Crystal; Method; Remark; Valence-band edge of the film above that of the substrate [eV]; Conduction-band edge of the film above that of the substrate [eV]
I-42d cadmium tin arsenide (110) on a P-4m2 InGaAs2(100) [zincblende (110)] substrate; r2SCAN+rVV10; not checked against measurements; -0.07; -0.30